DFT results

According to r2SCAN+rVV10, the (001) surface of MgNi2Bi4 (space group Cmcm, #63) (top layer 2 Bi, then MgNi2) has a cleavage energy of 37.9 meV/Å² and a tensile surface stress averaged over directions of 0.5 N/m. At the r2SCAN+rVV10 level, the (001) surface of Ba2Zn (space group I4/mmm, #139) (top layer Ba, then Zn) shows a cleavage energy of 41.7 meV/Å² and a tensile surface stress averaged over directions of 0.3 N/m.